Simulation summary

Q: What does DFT (r2SCAN) give for Cu2O3Si [P63/m]?
A: The weighted surface energy of the Wulff shape is 0.27 J/m^2, the flatness of the equilibrium crystal shape is 1, the Wulff shape elongation is 3.16, the sphericity (Wulff construction) is 0.76 and the formation energy E_f of 5 nm NPs is -1.570 eV per atom.